Computed values

Q: What does r²SCAN give for Na3IrH6 (Pnma)?
A: The E(VB) − E(VB−1) is 0.00 eV.

Task: estimate the r²SCAN+rVV10 result for RbNaI2 (R-3m, No. 166).
Answer: E(VB) − E(VB−1) 0.00 eV

Task: estimate the r²SCAN+rVV10 result for Rb2DyHoTe4 (P2/m, No. 10).
Answer: E(VB) − E(VB−1) 0.00 eV

Task: estimate the r²SCAN+rVV10 result for BaAuScTe2Se (Cmcm, No. 63).
Answer: E(VB) − E(VB−1) 0.20 eV

Task: estimate the r²SCAN+rVV10 result for C10H18O4S2 (P2_1/c, No. 14).
Answer: E(VB) − E(VB−1) 0.00 eV

Task: estimate the r²SCAN result for CaGa2Se2S2 (Cccm, No. 66).
Answer: E(VB) − E(VB−1) 0.00 eV

Task: estimate the r²SCAN+rVV10 result for CsAg3HfS4 (P-43m).
Answer: E(VB) − E(VB−1) 0.00 eV

Task: estimate the r²SCAN+rVV10 result for Pb4SnTeS4 (R3m).
Answer: E(VB) − E(VB−1) 0.69 eV